DFT results

Task: estimate the r²SCAN+rVV10 result for amorphous Ga50Zn27In23 oxide (remark: a learned potential made the glass).
Answer: harmonic lattice specific heat C$_{V}$ at 100 K 0.201 J/(g K), harmonic lattice specific heat C$_{V}$ at 150 K 0.291 J/(g K), harmonic lattice specific heat C$_{V}$ at 200 K 0.361 J/(g K), harmonic lattice specific heat C$_{V}$ at 250 K 0.413 J/(g K), harmonic lattice specific heat C$_{V}$ at 300 K 0.451 J/(g K) and harmonic lattice specific heat C$_{V}$ at 400 K 0.499 J/(g K)